We ran DFT (r2SCAN) on W₂FeNi₆ [C2/m, monoclinic] and found that its E_hull is 145 meV per atom, its cohesive energy is 5.33 eV/atom, its electronic density of states at the Fermi level N(EF) is 0.86 per eV per atom, its unrenormalised electronic heat capacity coefficient is 18.27 mJ/(mol K²), its theoretical density is 12.27 g/cm³ and its formation enthalpy with spin-orbit coupling is 0.061 eV/atom.

We ran DFT (r2SCAN) on TaNb₆Pd [I4/mmm, tetragonal] and found that its E_hull is 50 meV per atom, its cohesive energy is 6.39 eV/atom, its electronic density of states at the Fermi level N(EF) is 0.75 per eV per atom, its unrenormalised electronic heat capacity coefficient is 14.08 mJ/(mol K²), its theoretical density is 9.96 g/cm³ and its formation enthalpy with spin-orbit coupling is -0.061 eV/atom.

When Ba₃TiAs₃ [Cmce, orthorhombic] is calculated with r2SCAN+rVV10, the E_hull is 35 meV per atom, the cohesive energy is 4.26 eV/atom, the electronic density of states at the Fermi level N(EF) is 0.37 per eV per atom, the unrenormalised electronic heat capacity coefficient is 6.09 mJ/(mol K²) and the theoretical density is 4.96 g/cm³.

When V₃Mo₂Cr₂ [C2/m, monoclinic] is calculated with DFT (r2SCAN), the E_hull is 87 meV per atom, the cohesive energy is 4.61 eV/atom, the electronic density of states at the Fermi level N(EF) is 0.78 per eV per atom, the unrenormalised electronic heat capacity coefficient is 12.81 mJ/(mol K²) and the theoretical density is 7.74 g/cm³.

We ran DFT (r2SCAN) on Au4ZnSn [P2/m] and found that its E_hull is 75 meV per atom, its cohesive energy is 3.14 eV/atom, its electronic density of states at the Fermi level N(EF) is 0.28 per eV per atom, its unrenormalised electronic heat capacity coefficient is 3.96 mJ/(mol K²), its theoretical density is 14.64 g/cm³ and its formation enthalpy with spin-orbit coupling is -0.065 eV/atom.

We ran DFT (r2SCAN) on Sr2Au4AlSn3 [P-4m2] and found that its E_hull is 23 meV per atom, its cohesive energy is 3.67 eV/atom, its electronic density of states at the Fermi level N(EF) is 0.37 per eV per atom, its unrenormalised electronic heat capacity coefficient is 8.8 mJ/(mol K²), its theoretical density is 9.33 g/cm³ and its formation enthalpy with spin-orbit coupling is -0.621 eV/atom.

When Ca3NbO6 [R-3] is calculated with DFT (r2SCAN), the E_hull is 99 meV per atom, the cohesive energy is 5.95 eV/atom, the electronic density of states at the Fermi level N(EF) is 0.75 per eV per atom, the unrenormalised electronic heat capacity coefficient is 17.6 mJ/(mol K²) and the theoretical density is 3.58 g/cm³.

We ran r2SCAN+rVV10 on Cs₆VAs₄ [P6₃mc, hexagonal] and found that its E_hull is 13 meV per atom, its cohesive energy is 2.58 eV/atom, its electronic density of states at the Fermi level N(EF) is 0.65 per eV per atom, its unrenormalised electronic heat capacity coefficient is 16.7 mJ/(mol K²) and its theoretical density is 4.24 g/cm³.

We ran DFT (r2SCAN) on CaSi23 [Pm-3n] and found that its E_hull is 115 meV per atom, its cohesive energy is 4.50 eV/atom, its electronic density of states at the Fermi level N(EF) is 0.24 per eV per atom, its unrenormalised electronic heat capacity coefficient is 13.7 mJ/(mol K²) and its theoretical density is 2.15 g/cm³.

We ran DFT (r2SCAN) on BaPt₂ZnAl [I4̄m2, tetragonal] and found that its E_hull is 46 meV per atom, its cohesive energy is 4.53 eV/atom, its electronic density of states at the Fermi level N(EF) is 0.42 per eV per atom, its unrenormalised electronic heat capacity coefficient is 4.95 mJ/(mol K²), its theoretical density is 9.80 g/cm³ and its formation enthalpy with spin-orbit coupling is -0.807 eV/atom.

We ran DFT (r2SCAN) on Ga7Sn [Fm-3m] and found that its E_hull is 188 meV per atom, its cohesive energy is 2.70 eV/atom, its electronic density of states at the Fermi level N(EF) is 0.40 per eV per atom, its unrenormalised electronic heat capacity coefficient is 7.60 mJ/(mol K²), its theoretical density is 6.52 g/cm³ and its formation enthalpy with spin-orbit coupling is 0.189 eV/atom.

When Y₂HfAg [P4/mmm, tetragonal] is calculated with DFT (r2SCAN), the E_hull is 120 meV per atom, the cohesive energy is 4.41 eV/atom, the electronic density of states at the Fermi level N(EF) is 0.91 per eV per atom, the unrenormalised electronic heat capacity coefficient is 8.60 mJ/(mol K²), the theoretical density is 7.64 g/cm³ and the formation enthalpy with spin-orbit coupling is -0.049 eV/atom.

When Tl₂Ra₃O₆ [I4/mmm, tetragonal] is calculated with DFT (r2SCAN), the E_hull is 0.0 meV per atom, the cohesive energy is 4.18 eV/atom, the electronic density of states at the Fermi level N(EF) is 0.07 per eV per atom, the unrenormalised electronic heat capacity coefficient is 2.0 mJ/(mol K²), the theoretical density is 9.18 g/cm³ and the formation enthalpy with spin-orbit coupling is -1.841 eV/atom.

We ran DFT (r2SCAN) on CaPdAlSi₂ [I4̄m2, tetragonal] and found that its E_hull is 0.0 meV per atom, its cohesive energy is 4.48 eV/atom, its electronic density of states at the Fermi level N(EF) is 0.21 per eV per atom, its unrenormalised electronic heat capacity coefficient is 2.50 mJ/(mol K²) and its theoretical density is 4.35 g/cm³.

When TaNi₂Rh [P4/mmm, tetragonal] is calculated with DFT (r2SCAN), the E_hull is 2 meV per atom, the cohesive energy is 6.12 eV/atom, the electronic density of states at the Fermi level N(EF) is 0.15 per eV per atom, the unrenormalised electronic heat capacity coefficient is 1.44 mJ/(mol K²), the theoretical density is 12.94 g/cm³ and the formation enthalpy with spin-orbit coupling is -0.450 eV/atom.

We ran r2SCAN+U on GaCr₂O₆ [P4₂/mnm, tetragonal] and found that its E_hull is 89 meV per atom, its electronic density of states at the Fermi level N(EF) is 0.31 per eV per atom, its unrenormalised electronic heat capacity coefficient is 6.48 mJ/(mol K²) and its theoretical density is 5.19 g/cm³.

We ran DFT (r2SCAN) on Mg₄InSn₃ [Pmmm, orthorhombic] and found that its E_hull is 100 meV per atom, its cohesive energy is 2.47 eV/atom, its electronic density of states at the Fermi level N(EF) is 0.37 per eV per atom, its unrenormalised electronic heat capacity coefficient is 7.04 mJ/(mol K²), its theoretical density is 5.07 g/cm³ and its formation enthalpy with spin-orbit coupling is -0.095 eV/atom.

We ran DFT (r2SCAN) on PdSiP [C2/m, monoclinic] and found that its E_hull is 89 meV per atom, its cohesive energy is 4.41 eV/atom, its electronic density of states at the Fermi level N(EF) is 0.08 per eV per atom, its unrenormalised electronic heat capacity coefficient is 0.60 mJ/(mol K²) and its theoretical density is 5.21 g/cm³.

We ran DFT (r2SCAN) on BaCuSn₃ [I4mm, tetragonal] and found that its E_hull is 0.0 meV per atom, its cohesive energy is 3.56 eV/atom, its electronic density of states at the Fermi level N(EF) is 0.25 per eV per atom, its unrenormalised electronic heat capacity coefficient is 2.95 mJ/(mol K²), its theoretical density is 6.87 g/cm³ and its formation enthalpy with spin-orbit coupling is -0.422 eV/atom.

When SrRh₂Ga₅ [Immm, orthorhombic] is calculated with DFT (r2SCAN), the E_hull is 36 meV per atom, the cohesive energy is 3.96 eV/atom, the electronic density of states at the Fermi level N(EF) is 0.42 per eV per atom, the unrenormalised electronic heat capacity coefficient is 7.92 mJ/(mol K²) and the theoretical density is 7.21 g/cm³.

When Ba₂Cu₂Al [R3̄m, rhombohedral] is calculated with r2SCAN+rVV10, the E_hull is 2 meV per atom, the cohesive energy is 3.46 eV/atom, the electronic density of states at the Fermi level N(EF) is 0.53 per eV per atom, the unrenormalised electronic heat capacity coefficient is 6.25 mJ/(mol K²) and the theoretical density is 4.67 g/cm³.

When SrRu₂Ge₂ [Fddd, orthorhombic] is calculated with DFT (r2SCAN), the E_hull is 0.0 meV per atom, the cohesive energy is 4.98 eV/atom, the electronic density of states at the Fermi level N(EF) is 0.20 per eV per atom, the unrenormalised electronic heat capacity coefficient is 2.40 mJ/(mol K²) and the theoretical density is 7.05 g/cm³.

We ran DFT (r2SCAN) on FeRuAlSi [F4̄3m, cubic] and found that its E_hull is 99 meV per atom, its cohesive energy is 5.26 eV/atom, its electronic density of states at the Fermi level N(EF) is 0.59 per eV per atom, its unrenormalised electronic heat capacity coefficient is 5.56 mJ/(mol K²) and its theoretical density is 7.46 g/cm³.

When ZrPd₉Sn₂ [P4/mmm, tetragonal] is calculated with DFT (r2SCAN), the E_hull is 0.0 meV per atom, the cohesive energy is 4.71 eV/atom, the electronic density of states at the Fermi level N(EF) is 0.21 per eV per atom, the unrenormalised electronic heat capacity coefficient is 5.9 mJ/(mol K²), the theoretical density is 11.12 g/cm³ and the formation enthalpy with spin-orbit coupling is -0.617 eV/atom.

We ran DFT (r2SCAN) on Mg₃RhAu₂In₃ [P6̄2m, hexagonal] and found that its E_hull is 10 meV per atom, its cohesive energy is 3.21 eV/atom, its electronic density of states at the Fermi level N(EF) is 0.29 per eV per atom, its unrenormalised electronic heat capacity coefficient is 6.21 mJ/(mol K²), its theoretical density is 8.73 g/cm³ and its formation enthalpy with spin-orbit coupling is -0.482 eV/atom.

When BaCaPd₄Sn₂ [P6̄m2, hexagonal] is calculated with DFT (r2SCAN), the E_hull is 34 meV per atom, the cohesive energy is 4.11 eV/atom, the electronic density of states at the Fermi level N(EF) is 0.54 per eV per atom, the unrenormalised electronic heat capacity coefficient is 10.16 mJ/(mol K²), the theoretical density is 7.40 g/cm³ and the formation enthalpy with spin-orbit coupling is -0.724 eV/atom.

When Ta₆TeSe₂ [C2/m, monoclinic] is calculated with r2SCAN+rVV10, the E_hull is 7 meV per atom, the cohesive energy is 6.88 eV/atom, the electronic density of states at the Fermi level N(EF) is 0.67 per eV per atom, the unrenormalised electronic heat capacity coefficient is 14.31 mJ/(mol K²), the theoretical density is 12.61 g/cm³ and the formation enthalpy with spin-orbit coupling is -0.445 eV/atom.

When ZrTaMo [Imma] is calculated with DFT (r2SCAN), the E_hull is 30 meV per atom, the cohesive energy is 6.53 eV/atom, the electronic density of states at the Fermi level N(EF) is 0.99 per eV per atom, the unrenormalised electronic heat capacity coefficient is 7.02 mJ/(mol K²), the theoretical density is 10.62 g/cm³ and the formation enthalpy with spin-orbit coupling is -0.107 eV/atom.

We ran DFT (r2SCAN) on Fe₃CoGa [Cm, monoclinic] and found that its E_hull is 57 meV per atom, its cohesive energy is 4.43 eV/atom, its electronic density of states at the Fermi level N(EF) is 0.44 per eV per atom, its unrenormalised electronic heat capacity coefficient is 5.25 mJ/(mol K²) and its theoretical density is 8.23 g/cm³.

We ran r2SCAN+rVV10 on SbTe₅ [P2/m, monoclinic] and found that its E_hull is 67 meV per atom, its cohesive energy is 2.54 eV/atom, its electronic density of states at the Fermi level N(EF) is 0.46 per eV per atom, its unrenormalised electronic heat capacity coefficient is 6.54 mJ/(mol K²), its theoretical density is 6.64 g/cm³ and its formation enthalpy with spin-orbit coupling is 0.015 eV/atom.

When PdF4 [Cmce] is calculated with r2SCAN+rVV10, the E_hull is 77 meV per atom, the cohesive energy is 2.91 eV/atom, the electronic density of states at the Fermi level N(EF) is 0.39 per eV per atom, the unrenormalised electronic heat capacity coefficient is 4.55 mJ/(mol K²) and the theoretical density is 5.21 g/cm³.

We ran r2SCAN+rVV10 on BaIn₂Sb₂ [R3̄m, rhombohedral] and found that its E_hull is 0.0 meV per atom, its cohesive energy is 3.28 eV/atom, its electronic density of states at the Fermi level N(EF) is 0.004 per eV per atom, its unrenormalised electronic heat capacity coefficient is 0.045 mJ/(mol K²), its theoretical density is 5.74 g/cm³ and its formation enthalpy with spin-orbit coupling is -0.662 eV/atom.